Simulation summary

PBE+D4 run on CaSe2 (space group I4/mmm, no. 139) finished: volume of the conventional unit cell = 155.4 Å³, number of formula units Z = 2
DFT (r2SCAN) run on Ca3CdO4 (space group C2/m, no. 12) finished: volume of the conventional unit cell (16 atoms) = 216.6 Å³, volume per atom = 13.54 Å³